First-principles data

crystal	space group	case	method	result
HgCd2Te3	Cc	(010) surface, ending in HgCdTe2 over Cd2Te2, from the bulk band edges	HSE06	surface ionization energy 5.6 eV
Co3Ga4	R-3m	-	r²SCAN	mean on site force constant (Co) 152 N/m; mean on site force constant (Ga) 135 N/m